First-principles data

At the r2SCAN level, Ga2S3 (digallium trisulfide) (space group Imm2) shows a hydrogenic acceptor binding energy of 336.6 meV, an orbit radius of an acceptor-bound hole in the hydrogenic model of 2.5 Å, a hydrogenic donor ionization energy ED of 51.5 meV, a hydrogenic donor radius of 15.8 Å and a static dielectric constant for point-charge screening of 8.9.